Simulation summary

crystal  space group  theory  result  measured
CaLi$_{2}$C  P6/mmm, hexagonal  r2SCAN  theoretical density 1.61 g/cm3; energy of cohesion 2.90 eV atom⁻¹; total DOS at the Fermi energy 0.413 per eV per atom  -
AlLi$_{2}$Ge  Fm$\bar{3}$m, cubic  r2SCAN  theoretical density 3.12 g/cm3; energy of cohesion 2.82 eV atom⁻¹; total DOS at the Fermi energy 0.19 per eV per atom  -
AuPt$_{4}$Ba$_{4}$Cs  Cm, monoclinic  PBE  theoretical density 8.36 g/cm3; formation energy ΔE$_{cp}$ relative to the most competing phases 45 meV per atom; energy of cohesion 4.01 eV atom⁻¹; total DOS at the Fermi energy 0.31 per eV per atom  -
NbCaSr$_{2}$Sb$_{3}$O  Pnma, orthorhombic  r2SCAN  theoretical density 4.55 g/cm3; formation energy ΔE$_{cp}$ relative to the most competing phases 75 meV per atom; energy of cohesion 4.23 eV atom⁻¹  -
OsWV  P$\bar{3}$m1, trigonal  r2SCAN  theoretical density 16.29 g/cm3; energy of cohesion 7.05 eV atom⁻¹; total DOS at the Fermi energy 0.80 per eV per atom  -
Sr2PdC3  P-3m1  r2SCAN  theoretical density 4.16 g/cm3; formation energy ΔE$_{cp}$ relative to the most competing phases 14 meV per atom; energy of cohesion 5.35 eV atom⁻¹; total DOS at the Fermi energy 0.27 per eV per atom  -
Bi$_{2}$YLu  R$\bar{3}$m, rhombohedral  r2SCAN+rVV10  theoretical density 9.36 g/cm3; formation energy ΔE$_{cp}$ relative to the most competing phases 1 meV per atom; energy of cohesion 4.54 eV atom⁻¹; total DOS at the Fermi energy 0.12 per eV per atom  -
yttrium(III) fluoride (YF$_{3}$)  Cmcm, orthorhombic  r2SCAN  theoretical density 5.24 g/cm3; formation energy ΔE$_{cp}$ relative to the most competing phases 67 meV per atom; energy of cohesion 6.11 eV atom⁻¹  YF3 (Pnma): cohesive energy = 6.14 eV per atom (heats of formation); YF3 (orthorhombic YF3 type, Pnma): density = 5.069 g/cm³ (X-ray density, X-ray diffraction)
PdXe$_{2}$F$_{2}$  I4/mmm, tetragonal  r2SCAN  theoretical density 4.07 g/cm3; formation energy ΔE$_{cp}$ relative to the most competing phases 168 meV per atom; energy of cohesion 1.88 eV atom⁻¹; total DOS at the Fermi energy 0.40 per eV per atom  -
Ir$_{2}$RbB$_{2}$  I4/mmm, tetragonal  r2SCAN  theoretical density 8.44 g/cm3; energy of cohesion 5.79 eV atom⁻¹; total DOS at the Fermi energy 0.23 per eV per atom  -
Si$_{5}$As$_{3}$H  C2/m, monoclinic  r2SCAN+rVV10  theoretical density 3.21 g/cm3; formation energy ΔE$_{cp}$ relative to the most competing phases 24 meV per atom; energy of cohesion 4.01 eV atom⁻¹  -
CoPO3F  P63mc  r2SCAN+U+rVV10  theoretical density 3.86 g/cm3; formation energy ΔE$_{cp}$ relative to the most competing phases 16 meV per atom  -